Simulation summary

We ran r²SCAN+U+rVV10 on monoclinic Cl6 Fe1 Sc1 Tl1 (space group No. 5) and found that its n(Cl 3p) per atom summed over filled states is 5.5 and its band center ε_3p − E_VBM of occupied Cl states is -2.58 eV.
We ran r²SCAN on orthorhombic Ca4 Ni1 Zn3 (space group No. 25) and found that its n(Ni 3d) per atom summed over filled states is 9.2, its barycentre of the filled part of the Ni 3d band referenced to the Fermi energy is -1.41 eV, its n(Zn 3d) per atom summed over filled states is 10 and its barycentre of the filled part of the Zn 3d band referenced to the Fermi energy is -7.37 eV.
When monoclinic C₁₂H₁₁N₃O (space group No. 4) is calculated with r²SCAN+rVV10, the n(N 2p) per atom summed over filled states is 3.2 and the band center ε_2p − E_VBM of occupied N states is -5.50 eV.
We ran r²SCAN on monoclinic B3 Cd1 O6 Rb1 (space group No. 15) and found that its n(Rb 4p) per atom summed over filled states is 6.0, its band center ε_4p − E_VBM of occupied Rb states is -8.48 eV, its n(Cd 4d) per atom summed over filled states is 9.9, its band center ε_4d − E_VBM of occupied Cd states is -5.77 eV, its n(B 2p) per atom summed over filled states is 1.1 and its band center ε_2p − E_VBM of occupied B states is -4.82 eV.
We ran r²SCAN+rVV10 on C8H6Br2CdN4 (space group Cmcm) and found that its n(Cd 4d) per atom summed over filled states is 10, its band center ε_4d − E_VBM of occupied Cd states is -6.73 eV, its n(C 2p) per atom summed over filled states is 2.6, its band center ε_2p − E_VBM of occupied C states is -5.25 eV, its n(N 2p) per atom summed over filled states is 3.2 and its band center ε_2p − E_VBM of occupied N states is -4.07 eV.
We ran r²SCAN on hexagonal Au1 Ge1 La3 S7 (space group No. 173) and found that its n(La 5d) per atom summed over filled states is 1.7, its n(La 4f) per atom summed over filled states is 0.2, its band center ε_4f − E_VBM of occupied La states is -1.45 eV, its n(Au 5d) per atom summed over filled states is 9.6, its band center ε_5d − E_VBM of occupied Au states is -3.42 eV and its n(Ge 4s) per atom summed over filled states is 1.2.
When tetragonal Ag1 La1 Pt1 Sn2 (space group No. 129) is calculated with r²SCAN, the n(Ag 4d) per atom summed over filled states is 9.8, the barycentre of the filled part of the Ag 4d band referenced to the Fermi energy is -5.07 eV, the n(Sn 5s) per atom summed over filled states is 1.4, the barycentre of the filled part of the Sn 5s band referenced to the Fermi energy is -7.80 eV, the n(Sn 5p) per atom summed over filled states is 2.9 and the barycentre of the filled part of the Sn 5p band referenced to the Fermi energy is -3.03 eV.
We ran r²SCAN on tetragonal Ta3 W2 (space group No. 139) and found that its n(Ta 5d) per atom summed over filled states is 4.0, its barycentre of the filled part of the Ta 5d band referenced to the Fermi energy is -1.99 eV, its n(W 5d) per atom summed over filled states is 5.0 and its barycentre of the filled part of the W 5d band referenced to the Fermi energy is -1.99 eV.
We ran r²SCAN on Y6Fe2Sb (space group Immm) and found that its n(Y 4d) per atom summed over filled states is 2.1, its barycentre of the filled part of the Y 4d band referenced to the Fermi energy is -1.51 eV, its n(Fe 3d) per atom summed over filled states is 6.8, its barycentre of the filled part of the Fe 3d band referenced to the Fermi energy is -2.24 eV, its n(Sb 5s) per atom summed over filled states is 1.5 and its barycentre of the filled part of the Sb 5s band referenced to the Fermi energy is -9.93 eV.
When monoclinic As1 Bi1 Sb2 Sr6 (space group No. 14) is calculated with r²SCAN+rVV10, the n(Bi 6s) per atom summed over filled states is 1.8, the band center ε_6s − E_VBM of occupied Bi states is -9.52 eV, the n(Bi 6p) per atom summed over filled states is 5.0, the band center ε_6p − E_VBM of occupied Bi states is -0.82 eV, the n(Sb 5s) per atom summed over filled states is 1.8 and the band center ε_5s − E_VBM of occupied Sb states is -7.84 eV.
We ran r²SCAN on hexagonal Au2 Ga2 Hf1 Zr1 (space group No. 187) and found that its n(Hf 5d) per atom summed over filled states is 3.0, its barycentre of the filled part of the Hf 5d band referenced to the Fermi energy is -2.95 eV, its n(Zr 4d) per atom summed over filled states is 3.1, its barycentre of the filled part of the Zr 4d band referenced to the Fermi energy is -2.44 eV, its n(Au 5d) per atom summed over filled states is 9.4 and its barycentre of the filled part of the Au 5d band referenced to the Fermi energy is -5.83 eV.
We ran r²SCAN on orthorhombic Ba1 O6 Sb1 Sr1 Y1 (space group No. 16) and found that its n(Ba 5p) per atom summed over filled states is 5.9, its band center ε_5p − E_VBM of occupied Ba states is -10.50 eV, its n(Y 4d) per atom summed over filled states is 1.3, its band center ε_4d − E_VBM of occupied Y states is -2.40 eV, its n(Sb 5s) per atom summed over filled states is 0.7 and its band center ε_5s − E_VBM of occupied Sb states is -7.22 eV.